DFT results

According to SevenNet-0 (machine-learned potential), Ta$_2$Nb$_5$ [No. 12] has a formation energy from the elements of -0.01 eV atom⁻¹.